Calculated properties

Ca(N3)2 in Fddd by r2SCAN (on a learned potential's structures, which DFT didn't relax again where its forces were small, with any size correction from that potential's own relaxations) => activation energy for interstitial copper hopping 0.25 eV